BaAg2SiSeS3 in Cm by r²SCAN+D3(BJ) -> ΔE_mix vs. I-42m BaAg2SiSe4 and I-42m BaAg2SiS4 3.891 meV/atom